DFT results

| compound | symmetry | theory | result |
|---|---|---|---|
| ScCu2Sn3 | P6/mmm | PET-OMat-S (machine-learned potential) | min. optical phonon freq. at Γ (imag. as negative) -70.42 cm-1 |
| GaSc2Au | Fm-3m | HSE06 | calculated E_gap 0.00 eV |